Simulation summary

Compound & Method & E above hull [meV/atom] & Cohesive energy [eV/atom] & Total density of states (TDOS) at EF [per eV per atom] & Band-structure Sommerfeld coefficient γ_band [mJ/(mol K²)] & D_calc [g/cc] & E_form (SOC) [eV/atom] & measured \\
\hline
CsCl-type HgMg & r²SCAN & 0.0 & 1.31 & 0.31 & 1.46 & 9.09 & -0.279 & formation enthalpy -56.3 kJ/mol for HgMg (298 K, Knudsen effusion mass spectrometry) \\